mBEEF gives H_i× in rhombohedral KNa2YI6 in R3 (30-atom cell) (remark: doubtful) a computed largest gap near EF of 1.612 eV.
DFT (r2SCAN) gives tetragonal Li2CaSnF8 in I-4 an energy above the convex hull of 42 meV/atom, a cohesive energy Ec of 4.56 eV per atom, a density of 4.00 g/cm^3 and a ΔHf (incl. SOC) of -3.260 eV per atom.
DFT (r2SCAN) gives Hf2AlGe in P21/m a lightness (L*) of 75, a CIELAB a* of -1, a b* coordinate in CIELAB colour space of 2 and a colour coordinate C* (CIELAB) of 2.
PET-OMat-S (machine-learned potential) gives A15 V3Pd an E_form of -0.1 eV per atom.
DFT (r2SCAN) predicts that cubic RuRhZnSb in F-43m has a computed bandgap energy of 0.0 eV.
hybrid DFT (HSE06) gives Fe6Cu3PdNi2 in P4/mmm a mean density of states in a window of roughly ±0.4 eV centred on EF of 0.408 states/eV per atom, a spin polarization around the Fermi energy of -47.52 % and a largest atomic spin magnetic moment of 3.247 μ_B.
PET-OMat-S (machine-learned potential) gives LaFeGe in I41md (remark: not the ground state) a lowest ω_opt(Γ) (< 0 if imaginary) of 75.19 1/cm.
DFT (r2SCAN) gives Zr6InC in R-3 a magnetic moment of 0.1 μB per atom.
r2SCAN+rVV10 shifted to the HSE06 gap gives Cs6OCl4 in R-3c a refractive index in the long-wavelength limit of 1.67, an optical permittivity ε_opt of 2.77, a real part of the complex refractive index at 589 nm of 1.69, a static electronic birefringence of 0.004, a birefringence at 589 nm of 0.005 and an Abbe coefficient of 30.
r2SCAN+rVV10 shifted to the HSE06 gap gives monoclinic Cu2MgSiTe3S in Cm a computed onset–gap separation (E_onset − E_gap) of 0.17 eV, a direct absorption edge (α = 10 μm⁻¹) of 2.49 eV, an α_direct at λ = 589 nm of 3.0 per μm and an ideal solar cell efficiency η (thickness L = 0.5 μm, direct absorption) of 23.0 %.
r2SCAN with HSE06 band edges gives Ge on P's site in ZnSnP14 in Pnma (site 8d at 0.02 0.58 0.85, in the growth that favours it most) (remark: further charges may be stable) a formation energy (charge 0, Fermi level at VBM) of 1.08 eV and a formation energy (charge -1, Fermi level at VBM) of 1.64 eV.
DFT (r2SCAN) predicts that monoclinic Cr2V3S4 in Cm has an E_form of -0.9 eV per atom.
RPA+ on r2SCAN's orbitals gives diffusion of interstitial chlorine in θ-Al2O3 (singly negative) (remark: this method missed its lab check) a ΔEm ([0 1 0] direction) of 0.38 eV.
DFT (r2SCAN) predicts that rhombohedral Hf2Os3Ge in R-3m has an E_form of -0.4 eV per atom.
TASK predicts that Ni3Co3Ga2 in Pmmm (+3.6% biaxial strain in the (001) plane, other dimensions held) has a mean density of states in a window of roughly ±0.2 eV centred on EF of 0.908 states/eV per atom, a spin polarization around the Fermi energy of -59.47 % and a largest atomic spin magnetic moment of 1.911 μ_B.
DFT (r2SCAN) predicts that Ba3Ga4Ge2 in C2/m has a volume per atom of 28 Å3/atom.
DFT (r2SCAN) gives Al2SnO5 in Cmcm a low-frequency dielectric constant of 16.
r2SCAN+rVV10 predicts that AgSnBr3 in P21/m has a conduction-band effective mass along b of 0.28 m0, an electron effective mass at 26° from [101] of 0.68 m0 and an electron effective mass at 11° from [10−1] of 1.3 m0.
DFT (r2SCAN) predicts that AgIrVO6 in P-31c has a Vzz(Ag) of 2.31 ×10²¹ V/m², a η of the EFG at Ag of 0.50, a Vzz(V) of 2.32 ×10²¹ V/m², a η of the EFG at V of 0.38, a magnitude of the V quadrupole coupling constant of 2.92 MHz and a highest-frequency V NQR line of 0.615 MHz.
DFT (PBEsol) gives the (110) surface of MnGaB in Cmmm (8.3 Å film) a work function φ of 4.6 eV.
DFT (r2SCAN) predicts that ZrCuZn5 in P4/mmm has a Vzz(Zr) of -0.11 ×10²¹ V/m², a η of the EFG at Zr of 0.00, a magnitude of the Zr quadrupole coupling constant of 0.460 MHz, a highest-frequency Zr NQR line of 0.138 MHz, a Vzz(Cu) of -2.08 ×10²¹ V/m² and a η of the EFG at Cu of 0.00.
r2SCAN with spin–orbit coupling predicts that YAgOTe in P4/nmm has an intrinsic conductivity per unit relaxation time (σ/τ) at T = 900 K of 0.00052 ×10¹⁸ per Ω m s.
DFT (r2SCAN) predicts that monoclinic AgSnVO5 in C2/c has an energy above the convex hull of 33 meV/atom, a cohesive energy Ec of 4.95 eV per atom, a density of 5.50 g/cm^3 and a ΔHf (incl. SOC) of -1.822 eV per atom.
r2SCAN+rVV10 predicts that Ni(C2H8N2)(C2O4) in C2/m has a density of 2.19 g/cm^3.